Ni, (110) surface, Ni-terminated, with Ni beneath by DFT-r2SCAN → local moment on the nickel atoms nearest the surface 0.91 Bohr magnetons
CeRu2Si2 (I4/mmm), (101) surface, ending in Si over Ru by DFT-r2SCAN → local moment on the cerium atoms nearest the surface 0.93 Bohr magnetons
CeIr2 (Fd-3m), (110) surface, ending in half a plane of Ir over CeIr by DFT-r2SCAN → local moment on the cerium atoms nearest the surface 0.69 Bohr magnetons
VAlGa2O6 (C2/c), (100) surface, Ga-terminated, with O beneath by r²SCAN+U → local moment on the vanadium atoms nearest the surface 1.45 Bohr magnetons
Mg2Sc3 (P4/mmm), (101) surface, ScMg-terminated, with ScMg and 2 Sc beneath by DFT-r2SCAN → local moment on the scandium atoms nearest the surface 0.28 Bohr magnetons
ULiN2 (I41/amd), (103) surface, U-terminated, with N beneath by DFT-r2SCAN → local moment on the uranium atoms nearest the surface 1.43 Bohr magnetons
NiNa2RbO2 (I4/mmm), (101) surface, terminated by half a plane of Rb, with Na beneath by DFT-r2SCAN (remark: The ionisation energy lies outside the usual range, so it may be wrong) → local moment on the nickel atoms nearest the surface 0.82 Bohr magnetons
Ti3Si (P42/n), (100) surface, Ti-terminated, with Si and Ti beneath by DFT-r2SCAN → local moment on the titanium atoms nearest the surface 1.03 Bohr magnetons
MnNi2Al3 (P4/mmm), (103) surface, ending in MnNi2Al3 over MnNi2Al3 by DFT-r2SCAN → local moment on the manganese atoms nearest the surface 3.79 Bohr magnetons
MgNiO2 (P4/mmm), (110) surface, ending in MgNiO2 over MgNiO2 by r²SCAN+U → local moment on the nickel atoms nearest the surface 1.64 Bohr magnetons
RuAuF6 (R-3), (11-20) surface, F-terminated, with F beneath by DFT-r2SCAN → local moment on the ruthenium atoms nearest the surface 1.50 Bohr magnetons
SrV(PO4)2 (C2/m), (101) surface, ending in 2 O over 2 O and P by r²SCAN+U → local moment on the vanadium atoms nearest the surface 0.80 Bohr magnetons